First-principles data

At the r²SCAN+rVV10 with HSE06 band edges level, Sr on Ag's site in AgZnGaTe3 (Cm) (in the growth that favours it most) shows a formation energy (charge +1, Fermi level at VBM) of 1.48 eV, a formation energy (charge 0, Fermi level at VBM) of 2.44 eV and a formation energy (charge -1, Fermi level at VBM) of 3.77 eV.
According to r²SCAN with HSE06 band edges, the point defect V_S in BaPd2S4 (P21/m) (site 2e at 0.8 0.25 0.51, in the growth that favours it most) has a formation energy (charge +2, Fermi level at VBM) of 0.91 eV, a formation energy (charge +1, Fermi level at VBM) of 0.04 eV and a formation energy (charge 0, Fermi level at VBM) of 0.59 eV.
At the r²SCAN with HSE06 band edges level, Li on Mg's site in Cu2MgSiSeS3 (Cm) (in the growth that favours it most) shows a formation energy (charge 0, Fermi level at VBM) of 0.76 eV and a formation energy (charge -1, Fermi level at VBM) of 0.93 eV.
According to r²SCAN+rVV10 with HSE06 band edges, the point defect P_S in Ge2S3 (Pnma) (site 4c at 0.03 0.25 0.4, in the growth that favours it most) (remark: further charges may be stable) has a formation energy (charge +1, Fermi level at VBM) of 1.16 eV and a formation energy (charge -1, Fermi level at VBM) of 1.33 eV.
According to r²SCAN+rVV10 with HSE06 band edges, the point defect Mg_Cu in P-Cu2MoS4 (in the growth that favours it most) (remark: further charges may be stable) has a formation energy (charge +1, Fermi level at VBM) of 1.21 eV and a formation energy (charge 0, Fermi level at VBM) of 2.10 eV.
At the r²SCAN with HSE06 band edges level, the point defect Cl_O in AlTaO4 (C2/m) (site 4i at 0.14 0 0.03, in the growth that favours it most) (remark: further charges may be stable) shows a formation energy (charge +1, Fermi level at VBM) of -2.14 eV, a formation energy (charge 0, Fermi level at VBM) of 2.65 eV and a formation energy (charge -1, Fermi level at VBM) of 9.03 eV.
According to r²SCAN+rVV10 with HSE06 band edges, the point defect V_W in WMoS4 (Amm2) (in the growth that favours it most) (remark: further charges may be stable) has a formation energy (charge -4, Fermi level at VBM) of 8.52 eV.
According to r²SCAN with HSE06 band edges, N on O's site in B-Nb2O5 (C2/c) (site 8f at 0.11 0.45 0.97, in the growth that favours it most) has a formation energy (charge +3, Fermi level at VBM) of -3.38 eV, a formation energy (charge +2, Fermi level at VBM) of -1.50 eV, a formation energy (charge 0, Fermi level at VBM) of 3.09 eV and a formation energy (charge -1, Fermi level at VBM) of 4.90 eV.
At the r²SCAN+rVV10 with HSE06 band edges level, La on Ba's site in Ba13Sn8Si6As22 (I-42m) (site 16j at 0.13 0.37 0.58, in the growth that favours it most) (remark: further charges may be stable) shows a formation energy (charge +1, Fermi level at VBM) of 0.07 eV and a formation energy (charge -1, Fermi level at VBM) of 2.14 eV.
At the r²SCAN with HSE06 band edges level, the point defect P_Si in monoclinic ZnSiO3 pyroxene (in the growth that favours it most) shows a formation energy (charge +1, Fermi level at VBM) of -3.30 eV, a formation energy (charge 0, Fermi level at VBM) of 1.90 eV and a formation energy (charge -1, Fermi level at VBM) of 7.42 eV.
According to r²SCAN with HSE06 band edges, a copper-on-terbium antisite defect in hexagonal SnCuTb3S7 (P6_3) (in the growth that favours it most) has a formation energy (charge -1, Fermi level at VBM) of 2.90 eV, a formation energy (charge -2, Fermi level at VBM) of 4.18 eV, a formation energy (charge -3, Fermi level at VBM) of 6.98 eV and a formation energy (charge -4, Fermi level at VBM) of 9.01 eV.
At the r²SCAN+rVV10 with HSE06 band edges level, the point defect F_S in KNdS2 (R-3m) (in the growth that favours it most) shows a formation energy (charge +1, Fermi level at VBM) of -1.96 eV and a formation energy (charge 0, Fermi level at VBM) of 1.11 eV.
At the r²SCAN with HSE06 band edges level, the point defect v_V in BiZn2VO6 (P-1) (in the growth that favours it most) shows a formation energy (charge -5, Fermi level at VBM) of 17.11 eV.
At the r²SCAN with HSE06 band edges level, the point defect F_O in MgSn2O3 (Pnma) (site 4c at 0.04 0.25 0.27, in the growth that favours it most) (remark: further charges may be stable) shows a formation energy (charge +1, Fermi level at VBM) of 0.06 eV and a formation energy (charge -3, Fermi level at VBM) of 6.22 eV.
According to r²SCAN with HSE06 band edges, the point defect Ti_Ta in orthorhombic LaTaO4 (in the growth that favours it most) (remark: further charges may be stable; The perfect crystal gains by a distortion that a defect or a carrier set off in another calculation, so it is probably unstable at 0 K, and these numbers are for the undistorted form) has a formation energy (charge +3, Fermi level at VBM) of -1.63 eV and a formation energy (charge -1, Fermi level at VBM) of 2.72 eV.
At the r²SCAN with HSE06 band edges level, the point defect V_La in LaAgOS (P4/nmm) (in the growth that favours it most) (remark: The perfect crystal gains by a distortion that a defect or a carrier set off in another calculation, so it is probably unstable at 0 K, and these numbers are for the undistorted form) shows a formation energy (charge 0, Fermi level at VBM) of 6.24 eV, a formation energy (charge -1, Fermi level at VBM) of 6.26 eV, a formation energy (charge -2, Fermi level at VBM) of 6.35 eV and a formation energy (charge -3, Fermi level at VBM) of 6.54 eV.
According to r²SCAN with HSE06 band edges, the point defect Mg_Al in ScAl7N8 (Cm) (site 2a at 0.51 0 0.01, in the growth that favours it most) (remark: further charges may be stable) has a formation energy (charge +1, Fermi level at VBM) of 2.15 eV, a formation energy (charge 0, Fermi level at VBM) of 1.84 eV and a formation energy (charge -1, Fermi level at VBM) of 2.96 eV.
At the r²SCAN with HSE06 band edges level, Al on Mg's site in MgCdSi2P4 (I-4) (in the growth that favours it most) shows a formation energy (charge +1, Fermi level at VBM) of -0.94 eV and a formation energy (charge 0, Fermi level at VBM) of 1.13 eV.
According to r²SCAN with HSE06 band edges, the point defect V_Y in YCuOSe (P4/nmm) (in the growth that favours it most) (remark: further charges may be stable) has a formation energy (charge -3, Fermi level at VBM) of 5.20 eV.
At the r²SCAN with HSE06 band edges level, the point defect Pd_Bi in roterbärite (BiCuPdSe3) (in the growth that favours it most) (remark: further charges may be stable) shows a formation energy (charge 0, Fermi level at VBM) of 1.07 eV, a formation energy (charge -1, Fermi level at VBM) of 1.92 eV, a formation energy (charge -2, Fermi level at VBM) of 3.04 eV and a formation energy (charge -3, Fermi level at VBM) of 4.28 eV.
According to r²SCAN with HSE06 band edges, Cd on Zn's site in Cd2ZnS3 (Imm2) (in the growth that favours it most) has a formation energy (charge +2, Fermi level at VBM) of 0.82 eV and a formation energy (charge 0, Fermi level at VBM) of 0.04 eV.
At the r²SCAN with HSE06 band edges level, the point defect V_B in Ag2GaBO4 (I-4) (in equilibrium with the phases into which the crystal would decompose) shows a formation energy (charge -2, Fermi level at VBM) of 6.58 eV and a formation energy (charge -3, Fermi level at VBM) of 9.34 eV.
According to r²SCAN+rVV10 with HSE06 band edges, the point defect C_Sb in RbSb2 (C2/m) (site 4i at 0.1 0 0.61, in the growth that favours it most) has a formation energy (charge +1, Fermi level at VBM) of 3.44 eV, a formation energy (charge 0, Fermi level at VBM) of 3.53 eV and a formation energy (charge -1, Fermi level at VBM) of 4.07 eV.
According to r²SCAN with HSE06 band edges, S vacancy in ZnS (P3m1) (site 1a at 0 0 0.34, in the growth that favours it most) (remark: further charges may be stable) has a formation energy (charge +2, Fermi level at VBM) of -1.23 eV, a formation energy (charge +1, Fermi level at VBM) of 0.83 eV, a formation energy (charge 0, Fermi level at VBM) of 2.00 eV, a formation energy (charge -1, Fermi level at VBM) of 4.99 eV and a formation energy (charge -2, Fermi level at VBM) of 7.97 eV.